compound	space group	theory	result
pyrite-type RuS2	Pa-3	rev-vdW-DF2	unit cell volume 178.9 Å³; number of atoms in the cell 12
LaGaTe2	Pmn21, no. 31	MACE-MPA-0 (machine-learned potential)	unit cell volume 240.1 Å³; number of atoms in the cell 8
Co3NiSe8	C2/m, no. 12	r2SCAN+rVV10	unit cell volume (Z = 2) 427.8 Å³
Hf2ZrN2	R-3m	r²SCAN	unit cell volume (hexagonal axes) 210.8 Å³; number of atoms in the cell 15